r2SCAN gives PdZrO3 (palladium zirconium oxide) (P-1) a net magnetic moment per formula unit of 0.00 μB.

PBEsol gives Zr2Co (I4/mcm) a net magnetic moment per formula unit of 0.00 μB.

r2SCAN0 predicts that Ba3Lu4O9 (barium lutetium oxide) (R32) has a net magnetic moment per formula unit of 0.00 μB.

r2SCAN predicts that MgBeF4 (Cmcm) has a net magnetic moment per formula unit of 0.00 μB.

r2SCANh gives chalcopyrite CuGaSe2 (I-42d) a net magnetic moment per formula unit of 0.00 μB.

AM05 gives B2 MnHg a net magnetic moment per formula unit of 0.00 μB.

LDA gives CrCoGe (chromium cobalt germanide) (P63/mmc) (remark: other calculations of this phase find no net moment) a net magnetic moment per formula unit of 1.81 μB.

r2SCAN predicts that Na2ZnTiO4 (sodium zinc titanium oxide) (P2/c) has a net magnetic moment per formula unit of 0.00 μB.